With SCAN, we obtain for trigonal Hg₃Zn₃S₄Se₂ [P3m1] (remark: doubtful: it includes the strain energy of another functional's geometry) a formation energy of -0.48 eV/atom.

With SevenNet-l3i5 (machine-learned potential), we obtain for trigonal NiGe₄ [P3₁21] a formation energy of -0.03 eV/atom.

Calculations on monoclinic Li₃Zn₂SbO₆ [C2/m] with r²SCAN yield a formation energy of -1.88 eV/atom.

Calculations on monoclinic W₂Nb₂S₄Te₃Se [Pm] with r2SCAN+rVV10 yield a formation energy of -0.73 eV/atom.

Calculations on orthorhombic W₃Nb [Pmm2] with HSE yield a formation energy of 0.15 eV/atom.

With r²SCAN, we obtain for SrCu2Sn2 [C2/m] a formation energy of -0.38 eV/atom.

Calculations on monoclinic Au₂CdSiSeTe₃ [Cm] with BEEF-vdW yield a formation energy of -0.12 eV/atom.

With r2SCAN+rVV10, we obtain for monoclinic ordered Cs₀.₄Rb₀.₆Cl [C2/m] a formation energy of -2.25 eV/atom.

Calculations on trigonal MgAu₂ZnGa [P3m1] with GGA-PBEsol yield a formation energy of -0.35 eV/atom.

Calculations on tetragonal Sr₂MgAg₃Ga₄ [P4̄m2] with r²SCAN yield a formation energy of -0.31 eV/atom.

With r²SCAN, we obtain for tetragonal Ti₄Co₅Ga [P4/mmm] a formation energy of -0.40 eV/atom.

With PET-MAD-S 1.6 (machine-learned potential), we obtain for tetragonal AgPdSn₂ [P4/mmm] a formation energy of -0.07 eV/atom.

With r2SCAN+rVV10, we obtain for trigonal AgBi₅Te₂ [P3̄m1] a formation energy of -0.09 eV/atom.

Calculations on monoclinic Be₃Si₆H₈F₆ [C2] with r²SCAN yield a formation energy of -1.31 eV/atom.

Calculations on rhombohedral Ca₂Rh₃Si [R3̄m] with r²SCAN yield a formation energy of -0.74 eV/atom.

With r²SCAN, we obtain for orthorhombic SrAgZn₂Ge [Imm2] a formation energy of -0.33 eV/atom.